DFT results

Pt2B in P63/mmc was studied in r2SCANh, where its unit cell volume equals 76.08 Å³ and its number of atoms in the cell equals 6. TiGe in Fm-3m was studied in RPBE, where its unit cell volume (Z = 4) equals 146.6 Å³. Within DFT (PBEsol), GaRuY in P-6m2 is found to have a unit cell volume of 56.74 Å³ and a number of formula units Z of 1. Within GFN1-xTB (tight binding), Al2Ga2As3Sb in P3m1 is found to have a unit cell volume of 191.9 Å³ and a number of formula units Z of 1.